Simulation summary

| formula | space group | functional | result |
|---|---|---|---|
| spinel-type lithium molybdate | - | hybrid DFT (HSE06) | unit-cell volume (Z = 8) 599.7 Å³ |
| WPt3Cu2 | P4/mmm | DFT (r2SCAN) | unit-cell volume 84.67 Å³; number of atoms in the cell 6; volume per atom 14.11 Å³ |
| SbNb2AsO10 | Pm | DFT (PBE) | unit-cell volume (Z = 1) 189.0 Å³; volume per atom 13.50 Å³ |
| Ni2Mo3O8 | P6_3mc | r2SCAN+U | unit-cell volume (26 atoms) 283.9 Å³ |
| Li2AuGe | F-43m | DFT (PBE) | unit-cell volume (16 atoms) 246.2 Å³ |
| ReB | I41/amd | MACE-MPA-0 (machine-learned potential) | unit-cell volume (Z = 8) 161.3 Å³ |
| CsCu4TeSe2 | P4/nmm | DFT (r2SCAN) | unit-cell volume 353.8 Å³; number of formula units Z 2 |
| NiAs-type titanium monosulfide | - | DFT (PBE) | unit-cell volume 59.40 Å³; number of formula units Z 2; volume per atom 14.85 Å³ |
| SrCaIrRh3 | R3m | DFT (r2SCAN) | unit-cell volume (hexagonal axes) 331.0 Å³; number of atoms in the cell 18 |
| molybdenum (Mo) | P6_3/mmc | RPBE | unit-cell volume (2 atoms) 32.77 Å³; volume per atom 16.39 Å³ |
| MnCuP | F-43m | r2SCAN+rVV10 | unit-cell volume 172.8 Å³; number of formula units Z 4; volume per atom 14.40 Å³ |
| GeSc4Te7 | P-3m1 | rev-vdW-DF2 | unit-cell volume 350.1 Å³; number of formula units Z 1 |
| cobalt carbonate (CoCO3) | R-3c | DFT (r2SCAN) | unit-cell volume (hexagonal axes, 30 atoms) 277.5 Å³; volume per atom 9.250 Å³ |
| GdPt4Ge12 | Im-3 | PBE+U | unit-cell volume 664.0 Å³; number of formula units Z 2 |
| anatase titanium dioxide | I4_1/amd | PET-OMat-S (machine-learned potential) | unit-cell volume (Z = 4) 140.7 Å³ |
| MgVPd2 | P4/mmm | DFT (r2SCAN) | unit-cell volume 60.60 Å³; number of atoms in the cell 4 |